Simulation summary

At the r2SCAN+rVV10 level, FrHg3Cl7 (space group C2/m, monoclinic) shows a minimum Hg–Cl interatomic distance of 2.33 Å and a minimum Fr–Cl interatomic distance of 3.35 Å.

At the r2SCAN+rVV10 level, NpF5 (neptunium pentafluoride) (space group I4/m, tetragonal) shows a minimum Np–F interatomic distance of 2.01 Å.

At the r2SCAN level, Ir3Al4 (space group R-3m, rhombohedral) shows a minimum Ir–Al interatomic distance of 2.49 Å.

At the r2SCAN+U level, Li2NiO3 (space group C2/m) shows a minimum Ni–O interatomic distance of 1.87 Å and a minimum Li–O interatomic distance of 1.98 Å.

According to r2SCAN+rVV10, C10H10Cl2N2O2 (space group P21) has a minimum H–N interatomic distance of 1.03 Å, a minimum C–H interatomic distance of 1.08 Å, a minimum C–O interatomic distance of 1.22 Å, a minimum C–N interatomic distance of 1.28 Å, a shortest C–C distance of 1.39 Å and a minimum C–Cl interatomic distance of 1.74 Å.

According to r2SCAN, NbVMo (space group Imma) has a minimum V–Mo interatomic distance of 2.57 Å and a minimum Nb–V interatomic distance of 3.01 Å.

At the r2SCAN level, Sr2CuAu3Zn4 (space group P-4m2, tetragonal) shows a minimum Au–Zn interatomic distance of 2.54 Å, a minimum Cu–Zn interatomic distance of 2.54 Å and a minimum Sr–Cu interatomic distance of 3.34 Å.

At the r2SCAN+rVV10 level, Pb2CdUS6 (space group R3, rhombohedral) shows a minimum U–S interatomic distance of 2.53 Å, a minimum Cd–S interatomic distance of 2.62 Å and a minimum Pb–S interatomic distance of 2.92 Å.